With r2SCAN meta-GGA, we obtain for ordered In0.75Al0.25As0.75Sb0.25 [Amm2] a unit cell volume of 458.2 Å³ and a number of atoms in the cell of 16.
Calculations on In3Bi3TeSe5 [Cm] with HSE06 hybrid DFT yield a unit cell volume of 747.4 Å³, a number of atoms in the cell of 24 and a volume per atom of 31.14 Å³.
Calculations on TlPbBr3 [I4/mcm] with r2SCAN meta-GGA yield a unit cell volume of 761.6 Å³ and a number of formula units Z of 4.
With DFT (PBEsol), we obtain for Rh5MgAl4 [P4/mmm] a unit cell volume of 134.0 Å³ and a number of atoms in the cell of 10.
Calculations on dimolybdenum nitride [P-31m] with LAK yield a unit cell volume of 113.5 Å³ and a number of atoms in the cell of 9.
Calculations on strontium bromide iodide [P4/nmm] with HSEsol yield a unit cell volume (Z = 2) of 201.2 Å³ and a volume per atom of 33.53 Å³.
Calculations on LiMn2Pd3 [Pmma] with r2SCAN meta-GGA yield a unit cell volume of 172.0 Å³, a number of atoms in the cell of 12 and a volume per atom of 14.33 Å³.
Calculations on Li2BaGa2 [I4/mmm] with PET-OMat-S (machine-learned potential) yield a unit cell volume (10 atoms) of 244.2 Å³ and a volume per atom of 24.42 Å³.
With r2SCAN+rVV10, we obtain for Cs4Si4Te3Se7 [Cc] a unit cell volume of 2619 Å³ and a number of formula units Z of 4.
Calculations on HgZn2Te3 [Imm2] with r2SCAN meta-GGA yield a unit cell volume of 367.9 Å³ and a number of atoms in the cell of 12.
Calculations on MgScNpO6 [P-31c] with r2SCAN meta-GGA yield a unit cell volume of 217.8 Å³ and a number of atoms in the cell of 18.
With DFT (PBE), we obtain for Cd3ZnO4 [P-43m] a unit cell volume of 126.2 Å³ and a number of atoms in the cell of 8.
Calculations on RbAgInF6 [C2] with HSE06 hybrid DFT yield a unit cell volume (18 atoms) of 355.0 Å³.
With PET-OMat-S (machine-learned potential), we obtain for RbScTe2 [R-3m] a unit cell volume (hexagonal axes) of 417.2 Å³ and a number of formula units Z of 3.
Calculations on CGeSi4 [Cm] with r2SCAN meta-GGA yield a unit cell volume (Z = 2) of 201.3 Å³.
With r2SCAN meta-GGA, we obtain for Mg3Ni2Sb [Fd-3m] a unit cell volume of 1618 Å³, a number of atoms in the cell of 96 and a volume per atom of 16.85 Å³.